Computed values

Crystal  Symmetry  System  Theory  Remark  Result
Cr3V on amorphous ZrO2  -  -  DFT (r2SCAN)  a learned potential made the glass  metal work function after separation from the dielectric 3.954 eV; unrelaxed W_sep 3.339 J/m²
Ca1 Ge3 Mn3 O12 Si1  R-3  -  DFT-PBEsol  not the ground state  elastic stiffness c44 112.0 GPa; largest local spin magnetic moment μ_spin 4.226 Bohr magnetons; Poisson's ratio (Voigt–Reuss–Hill average) 0.261; aggregate compressional wave velocity VP 8.065 km s⁻¹; polycrystalline shear wave velocity 4.585 km s⁻¹; Debye temperature ΘD from the average sound velocity 713.0 K
amorphous As5Te50S45  -  -  r2SCAN+rVV10  a learned potential made the glass; this method failed its lab check; its conductivities tend to be low  Allen-Feldman thermal conductivity at 100 K 0.128 W/m·K; Allen-Feldman thermal conductivity at 150 K 0.134 W/m·K; Allen-Feldman thermal conductivity at 200 K 0.137 W/m·K; Allen-Feldman thermal conductivity at 250 K 0.138 W/m·K; Allen-Feldman thermal conductivity at 400 K 0.139 W/m·K; Allen-Feldman thermal conductivity at 500 K 0.139 W/m·K
O13 P3 W2  P-1  -  r2SCAN+U  -  single-crystal elastic constant C44 31.4 GPa; single-crystal elastic constant C55 31.2 GPa; single-crystal elastic constant C66 16.0 GPa; single-crystal elastic constant C14 16.2 GPa; single-crystal elastic constant C15 7.3 GPa; single-crystal elastic constant C16 1.3 GPa
Ga3 La1  P63/mmc  -  DFT (r2SCAN)  -  Ga quadrupolar coupling constant CQ (absolute value) 5.74 MHz; highest Ga NQR frequency 3.02 MHz
As3 P1 Sn2 Zn2  C2  Sn-site Al, at the defect's most favorable μ limit  r2SCAN+rVV10 with HSE06 band edges  -  E_form (EF at midgap) 0.22 eV
Bi1 F5 K2 O1  I4mm  -  PBE0  -  lowest q = 0 optical phonon frequency ν_opt (minus sign if imaginary) -51.91 cm-1
Pb1 S4 Zn3  P-43m  -  MACE-MPA-0 (machine-learned potential)  -  lowest q = 0 optical phonon frequency ν_opt (minus sign if imaginary) 46.46 cm-1
Al3 O6 Y1  R-3  -  MACE-MPA-0 (machine-learned potential)  -  V/N 10.8 Å3/atom
Au2 Ga3  P-3m1  -  DFT (r2SCAN)  -  real part ε1 of the complex permittivity for 633 nm light -27; Im(ε) at 633 nm 19
Pt2Re2Se5Te3  P3m1  -  r2SCAN+rVV10  doubtful  largest local spin magnetic moment μ_spin 0.877 Bohr magnetons
In1 Pt2 Sr2  Immm  -  DFT (r2SCAN)  -  free-carrier plasma frequency 3.92 eV; root-mean-square Fermi velocity 5.30 ×10⁵ m/s; λ × ρ0 19.1 ×10⁻¹⁶ Ω m²; smallest intraband plasma frequency 2.57 eV; largest principal plasma frequency 5.36 eV; best-axis ρλ 12.1 ×10⁻¹⁶ Ω m²
zircon-type ZrSiO4  -  Si-on-Zr antisite  hybrid DFT (HSE06)  -  luminescence band width at 300 K for capture of a hole by the defect with charge -1 0.90 eV
As3 Ti5 (11-22) surface  P63/mcm  -  DFT (r2SCAN)  -  surface energy per unit area 1.43 J/m²
Al5 Ga3 N4 P4  P1  -  hybrid DFT (HSE06)  -  mixing enthalpy with respect to Cm Ga2NP and Cm Al2NP 37.60 meV atom⁻¹
Hf1 Zr1  Pmma  -  DFT (r2SCAN)  -  E_f 0.01 eV per atom